formula  symmetry  functional  HSE06 independent-particle birefringence in the long-wavelength limit  HSE06 independent-particle refractive index in the long-wavelength limit
Sr2GeO4  Fd-3m  HSE06 with independent particles, at long wavelengths  0.000  1.76